Calculated properties

Crystal & Space group & Theory & Result \\
\hline
scandium gallium aluminum nitride (Sc$_{2}$GaAlN$_{4}$) & No. 82 & DFT-r2SCAN & volume of the unit cell (16 atoms) 201.3 Å³; volume per atom 12.58 Å³ \\
ordered Zr$_{0.25}$Ti$_{0.75}$S$_{2}$ & No. 166 & rVV10 & volume of the unit cell (hexagonal axes) 759.6 Å³; number of atoms in the cell 36 \\
Ca2MnOsO6 & P21/c & DFT-r2SCAN & volume of the unit cell 227.0 Å³; number of atoms in the cell 20; volume per atom 11.35 Å³ \\
cadmium bromide & No. 156 & rVV10 & volume of the unit cell (Z = 3) 264.9 Å³ \\